Calculated properties

InAgGeTe4 (space group I-4) by PET-OMat-S (machine-learned potential) → unit cell volume (14 atoms) 499.2 Å³, volume per atom 35.66 Å³
Mn-Co-In compound Mn5Co6In (space group Cmmm) by SevenNet-l3i5 (machine-learned potential) → volume of the conventional unit cell (Z = 2) 301.1 Å³
IrCo5 (space group C2/m) by DFT-PBEsol → cell volume 133.2 Å³, number of formula units Z 2, volume per atom 11.10 Å³
hcp Ru by BEEF-vdW → unit cell volume (2 atoms) 27.79 Å³
Mg4CdS4Se (space group R3m) by DFT (r2SCAN) → cell volume V (hexagonal axes) 716.3 Å³, number of formula units Z 3
V-Rh compound VRh (space group P2/m) by r2SCAN+rVV10 → unit-cell volume 79.68 Å³, number of atoms in the cell 6
La-Bi compound LaBi (space group P4/mmm) by SCAN → unit cell volume 63.79 Å³, number of formula units Z 1, volume per atom 31.89 Å³
lutetium yttrium oxide LuYO3 (space group C2) by DFT (r2SCAN) → unit cell volume 1152 Å³, number of atoms in the cell 80, volume per atom 14.40 Å³
tin platinum sulfide Sn3PtS8 (space group C2/m) by DFT (LDA) → conventional cell volume 493.5 Å³, number of formula units Z 2, volume per atom 20.56 Å³
Ir-Co-Al compound IrCoAl2 (space group P4/mmm) by DFT-PBE → unit cell volume 50.85 Å³, number of formula units Z 1
RbK2GdAs2O8 (space group P-3m1) by DFT (r2SCAN) → unit-cell volume (14 atoms) 231.7 Å³
cubic perovskite HfPbO3 by DFT-PBE → cell volume V (Z = 1) 71.08 Å³
C18H16Se2 (space group P21/c) by SevenNet-l3i5+D3(BJ) (machine-learned potential) → unit-cell volume 744.5 Å³, number of atoms in the cell 72
SnGeSeTe (space group R3m) by DFT-PBEsol → unit-cell volume (hexagonal axes, 12 atoms) 315.4 Å³
Rb3RhH6 (space group Fm-3m) by DFT (LDA) → volume of the conventional unit cell (Z = 4) 608.2 Å³, volume per atom 15.20 Å³
rubidium platinum chloride Rb2PtCl4 (space group P4/mmm) by DFT-PBE → cell volume V 242.6 Å³, number of formula units Z 1